First-principles data

MgCdZn2S4 (I-42m) by r²SCAN => unit cell volume 346.2 Å³, number of formula units Z 2